DFT results

Q: What does r2SCAN and r2SCAN+rVV10 give for AgIn₄AlSe₈ (P4̄2m)?
A: The no is 2.632 and the n (E ∥ c) is 2.620.